First-principles data

r2SCAN+rVV10 predicts that SrSn2As2 (space group R-3m, #166) has a mass per unit volume of 5.73 g/cc, an energy above the lowest-energy combination of other phases of -30 meV atom⁻¹, a cohesive energy of 3.65 eV atom⁻¹ and a DOS at the Fermi level of 0.02 per eV per atom.

DFT-HSE06 predicts that a defect pair of a substitutional bismuth impurity and a substitutional carbon impurity in diamond-cubic Ge (space group Fd-3m, #227) has an E_bind for Fermi energy at the valence band edge (energy released on pairing) of 0.04 eV, an E_bind for Fermi energy at mid-gap (energy released on pairing) of 0.04 eV, an E_bind for Fermi energy at the conduction band edge (energy released on pairing) of 0.44 eV and an E_bind for neutral defects (energy released on pairing) of 0.34 eV.

r2SCAN+rVV10 gives KBa2USe5 (space group Immm, #71) an electron occupation of the 3p subshell per potassium atom of 6.0, a K 3p-band center vs. VBM (occupied states) of -14.06 eV, an electron occupation of the 5p subshell per barium atom of 6.0, a Ba 5p-band center vs. VBM (occupied states) of -12.78 eV, an electron occupation of the 6d subshell per uranium atom of 2.8 and an electron occupation of the 5f subshell per uranium atom of 2.9.

DFT-r2SCAN predicts that Mg2AgB2 (space group R-3m, #166) has a G-modulus of 62 GPa and an elastic modulus of 153 GPa.

DFT-r2SCAN predicts that YNiRh2Si2 (space group Imma, #74) has an electron occupation of the 4d subshell per yttrium atom of 2.0, a centre of gravity of the occupied Y 4d states with respect to the Fermi energy of -3.10 eV, an electron occupation of the 3d subshell per nickel atom of 8.9, a centre of gravity of the occupied Ni 3d states with respect to the Fermi energy of -2.54 eV, an electron occupation of the 4d subshell per rhodium atom of 8.4 and a centre of gravity of the occupied Rh 4d states with respect to the Fermi energy of -3.40 eV.

r2SCAN+U predicts that MgMnV2O6 (space group Cm, #8) has a splitting between the top valence band and the next same-spin band of 0.04 eV.

DFT-r2SCAN gives Bi3Pt on amorphous HfO2 (remark: a learned potential made the glass; this method failed a lab check: effective work function on HfO₂) an effective gate work function φ_m,eff of 4.46 eV.

DFT-HSE06 gives Ba3As2S8 (space group P21/c) a calculated min. direct gap of 2.58 eV and a calculated fundamental gap including spin–orbit effects of 2.58 eV.

DFT-r2SCAN predicts that a random alloy of Hf0.375Zr0.625O2 (space group Pbca) has an atomic volume of 11.2 Å³ per atom.

DFT-HSE06 predicts that interstitial beryllium diffusion in Y3Al5O12 (space group Ia-3d, #230) (garnet, charge state +2) has a migration barrier in all three dimensions of 1.00 eV.

r2SCAN+U gives Na2PuBr5 (space group Cmcm) an E_hull of 43 meV atom⁻¹ and a mass per unit volume of 3.90 g/cc.

DFT-HSE06 predicts that hydrogen at an interstitial site in CdGaAsS (space group R3m, #160) has a (0/+) CTL above the VBM of 1.39 eV and a (0/+) CTL below the CBM of 0.00 eV.